1. CsBrO4 (caesium perbromate) (I41/amd, no. 141): r²SCAN electrons per atom (filled shells, Cs 5p) 6.0, band centre from the valence band top (filled shells, Cs 5p) -4.97 eV, electrons per atom (filled shells, Br 4p) 1.7, band centre from the valence band top (filled shells, Br 4p) -5.96 eV, electrons per atom (filled shells, O 2p) 4.8, band centre from the valence band top (filled shells, O 2p) -1.81 eV
2. AgPd2Mg6 (P-3m1, no. 164): r²SCAN electrons per atom (filled shells, Pd 4d) 9.7, band centre from the Fermi level (filled shells, Pd 4d) -3.08 eV, electrons per atom (filled shells, Ag 4d) 9.9, band centre from the Fermi level (filled shells, Ag 4d) -5.56 eV
3. Cu2Tl2CsF7 (I4/mmm, no. 139): r2SCAN+U electrons per atom (filled shells, Cu 3d) 9.1, band centre from the valence band top (filled shells, Cu 3d) -3.43 eV, electrons per atom (filled shells, F 2p) 5.7, band centre from the valence band top (filled shells, F 2p) -2.91 eV
4. Pu2H2IBr3 (P3m1): r2SCAN+rVV10 electrons per atom (filled shells, Pu 6d) 2.1, electrons per atom (filled shells, Pu 5f) 5.3, band centre from the valence band top (filled shells, Pu 5f) -0.92 eV, electrons per atom (filled shells, H 1s) 1.0, band centre from the valence band top (filled shells, H 1s) -3.53 eV, electrons per atom (filled shells, I 5p) 5.1
5. SnCu3La2Ge4 (P-4m2, no. 115): r²SCAN electrons per atom (filled shells, La 5d) 2.2, band centre from the Fermi level (filled shells, La 5d) -3.17 eV, electrons per atom (filled shells, La 4f) 0.2, band centre from the Fermi level (filled shells, La 4f) -1.81 eV, electrons per atom (filled shells, Cu 3d) 9.7, band centre from the Fermi level (filled shells, Cu 3d) -3.65 eV
6. NpScKCl6 (C2/c, no. 15): r2SCAN+U electrons per atom (filled shells, Np 5f) 4.3, band centre from the valence band top (filled shells, Np 5f) -2.07 eV, electrons per atom (filled shells, Cl 3p) 5.5, band centre from the valence band top (filled shells, Cl 3p) -5.47 eV
7. BaGe6 (Cmcm, no. 63): r²SCAN electrons per atom (filled shells, Ba 5p) 6.0, band centre from the Fermi level (filled shells, Ba 5p) -14.34 eV, electrons per atom (filled shells, Ge 4s) 1.4, band centre from the Fermi level (filled shells, Ge 4s) -8.87 eV, electrons per atom (filled shells, Ge 4p) 2.8, band centre from the Fermi level (filled shells, Ge 4p) -3.80 eV
8. Al4Ga2Ca3 (C2/m, no. 12): r²SCAN electrons per atom (filled shells, Ga 4s) 1.1, band centre from the Fermi level (filled shells, Ga 4s) -6.84 eV, electrons per atom (filled shells, Ga 4p) 2.7, band centre from the Fermi level (filled shells, Ga 4p) -2.68 eV, electrons per atom (filled shells, Al 3p) 2.6, band centre from the Fermi level (filled shells, Al 3p) -2.53 eV
9. Sc3AsTe3 (P63/m, no. 176): r2SCAN+rVV10 electrons per atom (filled shells, Sc 3d) 1.7, band centre from the Fermi level (filled shells, Sc 3d) -2.56 eV, electrons per atom (filled shells, As 4s) 1.6, band centre from the Fermi level (filled shells, As 4s) -10.67 eV, electrons per atom (filled shells, As 4p) 4.1, band centre from the Fermi level (filled shells, As 4p) -2.63 eV
10. AuBi8AsCl9 (P21/c, no. 14): r2SCAN+rVV10 electrons per atom (filled shells, Bi 6s) 1.9, band centre from the valence band top (filled shells, Bi 6s) -10.13 eV, electrons per atom (filled shells, Bi 6p) 2.5, electrons per atom (filled shells, Au 5d) 9.6, band centre from the valence band top (filled shells, Au 5d) -4.17 eV, electrons per atom (filled shells, As 4s) 1.7
11. InTe2O5F (C2221, no. 20): r²SCAN electrons per atom (filled shells, In 5s) 0.5, band centre from the valence band top (filled shells, In 5s) -5.49 eV, electrons per atom (filled shells, In 5p) 0.7, band centre from the valence band top (filled shells, In 5p) -3.97 eV, electrons per atom (filled shells, Te 5s) 1.4, band centre from the valence band top (filled shells, Te 5s) -7.89 eV
12. marcasite cobalt disulphide: r²SCAN electrons per atom (filled shells, Co 3d) 7.7, band centre from the Fermi level (filled shells, Co 3d) -2.18 eV, electrons per atom (filled shells, S 3p) 4.3, band centre from the Fermi level (filled shells, S 3p) -5.23 eV
13. Ag5Sb (P-62m): r²SCAN electrons per atom (filled shells, Ag 4d) 9.9, band centre from the Fermi level (filled shells, Ag 4d) -4.80 eV, electrons per atom (filled shells, Sb 5s) 1.8, band centre from the Fermi level (filled shells, Sb 5s) -9.46 eV, electrons per atom (filled shells, Sb 5p) 3.9, band centre from the Fermi level (filled shells, Sb 5p) -3.53 eV
14. CrMnK2Cl6 (I4/m, no. 87): r2SCAN+U+rVV10 electrons per atom (filled shells, K 3p) 6.0, band centre from the valence band top (filled shells, K 3p) -13.31 eV, electrons per atom (filled shells, Mn 3d) 5.2, band centre from the valence band top (filled shells, Mn 3d) -4.02 eV, electrons per atom (filled shells, Cr 3d) 4.6, band centre from the valence band top (filled shells, Cr 3d) -1.85 eV
15. Ti2ZnGe3 (Amm2): r²SCAN electrons per atom (filled shells, Ti 3d) 3.1, band centre from the Fermi level (filled shells, Ti 3d) -1.81 eV, electrons per atom (filled shells, Zn 3d) 9.9, band centre from the Fermi level (filled shells, Zn 3d) -7.44 eV, electrons per atom (filled shells, Ge 4s) 1.5, band centre from the Fermi level (filled shells, Ge 4s) -8.73 eV
16. C4H3KO4 (Pbcm, no. 57): r2SCAN+rVV10 electrons per atom (filled shells, K 3p) 6.0, band centre from the valence band top (filled shells, K 3p) -10.62 eV, electrons per atom (filled shells, H 1s) 0.6, band centre from the valence band top (filled shells, H 1s) -5.74 eV, electrons per atom (filled shells, C 2p) 2.4, band centre from the valence band top (filled shells, C 2p) -4.75 eV
17. Zn3V4Sc2N3 (C2/c, no. 15): r²SCAN electrons per atom (filled shells, Sc 3d) 1.9, band centre from the Fermi level (filled shells, Sc 3d) -2.57 eV, electrons per atom (filled shells, V 3d) 3.8, band centre from the Fermi level (filled shells, V 3d) -2.41 eV, electrons per atom (filled shells, Zn 3d) 9.9, band centre from the Fermi level (filled shells, Zn 3d) -7.30 eV
18. Mo2Ti4C3Sb3 (C2/c, no. 15): r²SCAN electrons per atom (filled shells, Sb 5s) 1.6, band centre from the Fermi level (filled shells, Sb 5s) -10.14 eV, electrons per atom (filled shells, Sb 5p) 3.5, band centre from the Fermi level (filled shells, Sb 5p) -3.88 eV
19. Sr2FeGeO6 (Fm-3m): r2SCAN+U electrons per atom (filled shells, O 2p) 5.1, band centre from the Fermi level (filled shells, O 2p) -2.37 eV
20. La2BaTe3 (P-3m1, no. 164): r2SCAN+rVV10 electrons per atom (filled shells, Ba 5p) 6.0, band centre from the Fermi level (filled shells, Ba 5p) -14.71 eV, electrons per atom (filled shells, La 5d) 2.2, electrons per atom (filled shells, La 4f) 0.2, band centre from the Fermi level (filled shells, La 4f) -2.19 eV, electrons per atom (filled shells, Te 5s) 1.7
21. ZrRb2Te3 (C2/c, no. 15): r2SCAN+rVV10 electrons per atom (filled shells, Rb 4p) 6.0, band centre from the valence band top (filled shells, Rb 4p) -11.25 eV, electrons per atom (filled shells, Zr 4d) 2.8, electrons per atom (filled shells, Te 5s) 1.8, band centre from the valence band top (filled shells, Te 5s) -10.08 eV, electrons per atom (filled shells, Te 5p) 4.8
22. gamma-lead(II) orthovanadate: r²SCAN electrons per atom (filled shells, Pb 6s) 1.9, band centre from the valence band top (filled shells, Pb 6s) -5.41 eV, electrons per atom (filled shells, Pb 6p) 0.8, band centre from the valence band top (filled shells, Pb 6p) -3.37 eV, electrons per atom (filled shells, V 3d) 3.0, band centre from the valence band top (filled shells, V 3d) -3.14 eV
23. CdKRbF4 (I4mm, no. 107): r²SCAN electrons per atom (filled shells, Rb 4p) 6.0, band centre from the valence band top (filled shells, Rb 4p) -8.08 eV, electrons per atom (filled shells, K 3p) 6.0, band centre from the valence band top (filled shells, K 3p) -10.97 eV, electrons per atom (filled shells, Cd 4d) 9.9, band centre from the valence band top (filled shells, Cd 4d) -5.07 eV
24. Al2ZnRh4Ni (P4/mmm, no. 123): r²SCAN electrons per atom (filled shells, Al 3p) 2.2, band centre from the Fermi level (filled shells, Al 3p) -3.97 eV
25. Ga3Pt4ScBa2 (P-4m2, no. 115): r²SCAN electrons per atom (filled shells, Ba 5p) 5.9, band centre from the Fermi level (filled shells, Ba 5p) -13.42 eV, electrons per atom (filled shells, Sc 3d) 1.8, band centre from the Fermi level (filled shells, Sc 3d) -2.61 eV, electrons per atom (filled shells, Pt 5d) 9.1, band centre from the Fermi level (filled shells, Pt 5d) -3.46 eV
26. Ag2Mg3La (P6/mmm, no. 191): r²SCAN electrons per atom (filled shells, La 5d) 2.6, band centre from the Fermi level (filled shells, La 5d) -1.50 eV, electrons per atom (filled shells, La 4f) 0.1, band centre from the Fermi level (filled shells, La 4f) -1.19 eV, electrons per atom (filled shells, Ag 4d) 9.8, band centre from the Fermi level (filled shells, Ag 4d) -5.27 eV
27. Al2Au2U (P4/nmm, no. 129): r²SCAN electrons per atom (filled shells, Al 3p) 2.3, band centre from the Fermi level (filled shells, Al 3p) -3.23 eV
28. Cu3Y4Sb8 (I-42m, no. 121): r²SCAN electrons per atom (filled shells, Sb 5p) 3.6, band centre from the Fermi level (filled shells, Sb 5p) -3.07 eV
29. TiZrTe3 (Cmc21, no. 36): r2SCAN+rVV10 electrons per atom (filled shells, Zr 4d) 3.0, band centre from the Fermi level (filled shells, Zr 4d) -2.77 eV, electrons per atom (filled shells, Ti 3d) 2.9, band centre from the Fermi level (filled shells, Ti 3d) -1.72 eV, electrons per atom (filled shells, Te 5s) 1.8, band centre from the Fermi level (filled shells, Te 5s) -11.43 eV
30. AlIr2Mg3Y3 (P-62m, no. 189): r²SCAN electrons per atom (filled shells, Y 4d) 2.2, band centre from the Fermi level (filled shells, Y 4d) -2.30 eV, electrons per atom (filled shells, Ir 5d) 8.4, band centre from the Fermi level (filled shells, Ir 5d) -2.36 eV, electrons per atom (filled shells, Al 3p) 3.3, band centre from the Fermi level (filled shells, Al 3p) -2.09 eV
31. Ca2CoSbO6 (P21/m): r2SCAN+U electrons per atom (filled shells, Co 3d) 6.8, band centre from the valence band top (filled shells, Co 3d) -4.60 eV, electrons per atom (filled shells, Sb 5s) 0.6, band centre from the valence band top (filled shells, Sb 5s) -8.13 eV, electrons per atom (filled shells, Sb 5p) 1.1, band centre from the valence band top (filled shells, Sb 5p) -4.80 eV
32. Mo5W6Ta (Immm, no. 71): r²SCAN electrons per atom (filled shells, Ta 5d) 4.0, band centre from the Fermi level (filled shells, Ta 5d) -2.76 eV, electrons per atom (filled shells, W 5d) 4.8, band centre from the Fermi level (filled shells, W 5d) -2.95 eV, electrons per atom (filled shells, Mo 4d) 5.2, band centre from the Fermi level (filled shells, Mo 4d) -3.00 eV